Simulation summary

Compound	Symmetry	Theory	Result
rocksalt rubidium bromide	Fm-3m	PBE	cell volume V (8 atoms) 346.2 Å³; volume per atom 43.28 Å³
NF3 (nitrogen(III) fluoride)	R3m	r²SCAN+rVV10	conventional cell volume (hexagonal axes) 170.5 Å³; number of atoms in the cell 12; volume per atom 14.21 Å³
Ba2PdHfO6	Fm-3m	r2SCAN	cell volume 544.8 Å³; number of atoms in the cell 40
GdCuSi	P63/mmc	MACE-MPA-0 (machine-learned potential)	unit cell volume 115.1 Å³; number of atoms in the cell 6